Simulation summary

When Co₂NiSi₆ (#139) is calculated with r2SCAN, the volume of the unit cell (18 atoms) is 226.7 Å³ and the volume per atom is 12.60 Å³.

When YScAl₂N₄ (#65) is calculated with PBE, the volume of the unit cell (Z = 2) is 178.9 Å³ and the volume per atom is 11.18 Å³.

When Ca₃AgSn₃ (#12) is calculated with r2SCAN, the volume of the unit cell is 783.7 Å³, the number of formula units Z is 4 and the volume per atom is 27.99 Å³.

We ran PBEsol+D3 on Cs₂MgGeS₄ (#121) and found that its volume of the unit cell is 434.4 Å³, its number of formula units Z is 2 and its volume per atom is 27.15 Å³.

We ran rVV10 on SiP (C2/m) and found that its volume of the unit cell (Z = 12) is 502.6 Å³ and its volume per atom is 20.94 Å³.

When NiHfTeO6 (P-31c) is calculated with r2SCAN+U, the volume of the unit cell is 209.7 Å³ and the number of atoms in the cell is 18.

When Cd₄ZnSeTe₄ (#119) is calculated with HSE06, the volume of the unit cell is 654.1 Å³, the number of atoms in the cell is 20 and the volume per atom is 32.71 Å³.

We ran PBE on In2TeP (R-3m) and found that its volume of the unit cell (hexagonal axes, 12 atoms) is 306.3 Å³.